First-principles data

With r2SCAN+U+rVV10 shifted to the HSE06 gap, we obtain for TlAgMnI4 [I-4] a n(E ⊥ c) at 589 nm of 2.32 and a refractive index n in the crystallographic c direction at λ = 589 nm of 2.16. With r2SCAN+rVV10, we obtain for the (111) surface of cubic Rb3Bi [Fm-3m] (remark: may be polar) a surface energy σ of 0.33 J/m^2. Calculations on 6H-CaAlSi [P6_3/mmc] with r²SCAN yield an average interband dielectric loss factor ε″ over the 800–2500 nm band of 13. With r²SCAN, we obtain for La4ThPo5 [I4/m] a modulus of elasticity in shear of 17 GPa and a Young modulus of 47 GPa. With r2SCAN+U shifted to the HSE06 gap, we obtain for NaYCo2F8 [Cmmm] a RI at 589 nm (along a) of 1.48, a n_b(589 nm) of 1.47 and a refractive index n in the crystallographic c direction at λ = 589 nm of 1.50. With HSE, we obtain for C6H2O2Br4 [P2_1/c] a calculated VBM–CBM gap of 3.65 eV. Calculations on Zr2TiIr3 [Immm] with r²SCAN yield a lightness in the CIE L*a*b* color space of 77, a CIELAB red-green coordinate a* of -1, a b* of -1 and a chroma C* of 1. Calculations on InGa3Al4As8 [R3m] with r²SCAN yield a lowest Γ-point phonon frequency excluding acoustic modes (imaginary reported as negative) of 31.49 1/cm, a κ_l,avg (300 K) of 24.02 W/m·K, a phonon thermal conductivity κ_ph in the plane normal to c at room temperature of 29.33 W/m·K and an isotropic average of the lattice thermal conductivity tensor at room temperature in the absence of isotopic disorder of 24.27 W/m·K. With r²SCAN, we obtain for V2Mo2Al3 [R-3m] an unscreened plasma energy of the conduction electrons of 3.28 eV, a minimum principal-axis bare plasma energy ħω_p,min of 2.67 eV, a lowest-energy plasmon of 19.79 eV, a total solar absorptance of an opaque surface of 40 %, a visible transmittance T_vis at a film thickness of 10 nm of 16 % and a hyperbolic bandwidth of 0.00 eV. With r2SCAN+rVV10, we obtain for AgAuF5 [C2/c] a formation energy relative to the convex hull of 37 meV atom⁻¹, a cohesive energy of 2.87 eV per atom, a density of 7.15 g/cm3 and a SOC-corrected formation energy of -1.253 eV per atom. Calculations on ZrIr2Fe [P4/mmm] with PBEsol+DMFT yield a maximum long-time d-shell magnetic moment in the paramagnetic phase of 1.707 μB, a largest instantaneous d-shell moment m_inst of 2.292 μB and a quasiparticle mass enhancement factor m*/m_b of 2.847. With r²SCAN, we obtain for ZrCu4Ge2 [P4_2/mnm] a number of electrons in occupied 4p states per Ge atom of 3.5 and a mean energy of the filled germanium 4p states measured from the Fermi level of -3.82 eV. With r²SCAN, we obtain for LiSbS2(13-44) surface [R-3] (outermost layer 0.333333 Li (out of LiSbS2), subsurface Li0.666667SbS2 (out of LiSbS2) and LiSbS2) an E − E_VBM of occupied surface states of 0.15 eV and an average surface stress (f_xx + f_yy)/2 (positive in tension) of 0.1 N/m. Calculations on HgNpSnI6 [P312] with r2SCAN+rVV10 yield a mean atomic volume of 45.0 Å³/atom. Calculations on amorphous As21In17Se56S6 with r2SCAN+rVV10 (remark: a learned potential made the glass; this method failed its lab check; its conductivities tend to be low) yield a κ_AF(100 K) of 0.148 W/m·K, a κ_AF(150 K) of 0.158 W/m·K, a κ_AF(200 K) of 0.162 W/m·K, a κ_AF(250 K) of 0.164 W/m·K, a κ_AF(400 K) of 0.167 W/m·K and a κ_AF(500 K) of 0.167 W/m·K. With r2SCAN+rVV10, we obtain for amorphous (SnO2)0.335(ZnO)0.324(SiO2)0.259(Ga2O3)0.081 (remark: a learned potential made the glass) a specific heat capacity in the harmonic approximation at 500 K of 0.568 J/(g K) and a specific heat capacity in the harmonic approximation at 600 K of 0.591 J/(g K).